Calculated properties

formula & space group & method & result \\
\hline
Hg5Cd11P32 (mercury cadmium phosphide) & P1 & r²SCAN+rVV10 & unit cell volume 1103 Å³; number of formula units Z 1 \\
AgCuZnSiS4 & P2_1/c & DFT-HSE06 & volume of the unit cell 638.4 Å³; number of formula units Z 4; volume per atom 19.95 Å³ \\
Ru2AlGa & P4/mmm & DFT-r2SCAN & unit cell volume 53.49 Å³; number of atoms in the cell 4 \\
YCu3O6 & I41/a & r²SCAN+U & unit cell volume 901.6 Å³; number of atoms in the cell 80 \\
Sc3AlO6 (scandium aluminum oxide) & R3 & DFT-r2SCAN & cell volume (hexagonal axes, Z = 3) 323.7 Å³ \\
Mg2ZrAl & P4/mmm & DFT-r2SCAN & unit cell volume (4 atoms) 79.80 Å³ \\
La5Co2B6 (lanthanum cobalt boride) & R-3m & DFT-r2SCAN & unit cell volume (hexagonal axes, Z = 3) 664.6 Å³ \\
Si4Ge3C & Pm & DFT-PBEsol & unit cell volume 146.2 Å³; number of formula units Z 1 \\